Computed values

## GaTiSbO$_6$ (P4$_2$nm, no. 102)
DFT (r2SCAN) results
remark: signs depend on the cell's orientation
clamped-ion electro-optic coefficient r$_{33}$: -0.39 pm/V
clamped-ion electro-optic coefficient r$_{51}$: 0.07 pm/V
clamped-ion electro-optic coefficient r$_{13}$: 0.08 pm/V

## Ce$_3$Pm$_4$SmN$_8$ (R$\bar{3}$m, no. 166)
DFT (r2SCAN) results
average volume per atom: 16.4 Å^3/atom

## A-lanthanum sesquioxide, Sr–Si complex (Sr$_\text{La}$–Si$_\text{La}$)
hybrid DFT (HSE06) results
remark: the host may rearrange around Si_La–Sr_La(+2); the host may rearrange around Sr_La(+1)
binding energy E$_b$ (energy cost of separating the pair) for Fermi level at the host's own trapped hole's level: 0.84 eV

## Li$_3$HF$_2$ (P3m1, no. 156)
DFT (r2SCAN) results
electron effective mass: 0.84 m_0